First-principles data

[DFT-LDA] Rb2ZnHgF6 in Fm-3m: unit cell volume = 610.3 Å³, number of atoms in the cell = 40
[DFT-LDA] Nb2AuC in P63/mmc: unit cell volume (Z = 2) = 115.0 Å³
[r²SCAN] BaAuSn3 in I4mm: unit cell volume (Z = 2) = 286.0 Å³, volume per atom = 28.60 Å³
[HSEsol] NaGaS2 in I-42d: unit-cell volume (Z = 4) = 358.4 Å³
[HSEsol] defect chalcopyrite CdGa2Te4: cell volume (Z = 2) = 440.3 Å³, volume per atom = 31.45 Å³
[GGA-PBEsol] Cd6S5Te in R3: volume of the conventional unit cell (hexagonal axes, Z = 3) = 942.6 Å³
[PET-OMat-S (machine-learned potential)] PtCd5 in P-6m2: volume of the unit cell (6 atoms) = 125.2 Å³
[SevenNet-0 (machine-learned potential)] h-MgO in P6_3/mmc: volume of the unit cell (4 atoms) = 45.48 Å³